DFT results

At the DFT-r2SCAN level, K2MoOF5 (I4mm) (remark: doubtful: two programs disagree under PBEsol) shows a volume of 16.4 Å3/atom.